First-principles data

| compound | space group | theory | convex hull distance ΔE<sub>hull</sub> [meV/atom] | atomization energy per atom [eV/atom] | electronic density of states at the Fermi level N(E<sub>F</sub>) [per eV per atom] | γ<sub>bare</sub> [mJ/(mol K²)] | ρ [g/cc] | E<sub>form</sub> (SOC) [eV/atom] |
|---|---|---|---|---|---|---|---|---|
| CaPdSn<sub>4</sub> | Cmmm, No. 65 | r²SCAN | 98 | 3.56 | 0.37 | 5.28 | 6.70 | -0.357 |
| W3Mn8Al | P3m1 | r²SCAN | 126 | 4.38 | 0.77 | 21.8 | 10.71 | 0.069 |